DFT results

Crystal, Symmetry, Theory, Result
monoclinic Na₂Ag₂PaTe₄, C2/m, r2SCAN+rVV10, E_above_hull 7 meV atom⁻¹; energy of cohesion 3.63 eV/atom; D_calc 6.42 g/cm3; DFT+SOC formation energy -0.794 eV/atom
orthorhombic Gd₇LuO₁₂, I2₁2₁2₁, r2SCAN, E_above_hull 4 meV atom⁻¹; energy of cohesion 7.06 eV/atom; D_calc 7.86 g/cm3
monoclinic Sc₂Ti₄O₉, Cc, r2SCAN+U, E_above_hull 24 meV atom⁻¹; D_calc 4.23 g/cm3
orthorhombic MoSe₂Cl₁₂, Fdd2, r2SCAN+U+rVV10, E_above_hull 0.0 meV atom⁻¹; D_calc 2.94 g/cm3
hexagonal yttrium oxycyanamide (Y₂O₂(CN₂)), P6₃/mmc, r2SCAN, E_above_hull 0.0 meV atom⁻¹; energy of cohesion 6.84 eV/atom; D_calc 4.26 g/cm3
triclinic Ca₅Co₃Si₄O₁₆, P1̄, r2SCAN+U, E_above_hull 0.0 meV atom⁻¹; D_calc 3.51 g/cm3
cubic thallium(I) borohydride (TlBH₄), F4̄3m, r2SCAN, E_above_hull 8 meV atom⁻¹; energy of cohesion 3.01 eV/atom; D_calc 4.66 g/cm3; DFT+SOC formation energy -0.047 eV/atom
monoclinic Cs₂Ag₂Ni(SCN)₆·2H₂O, P2₁/c, r2SCAN+rVV10, E_above_hull 180 meV atom⁻¹; energy of cohesion 4.49 eV/atom; D_calc 3.03 g/cm3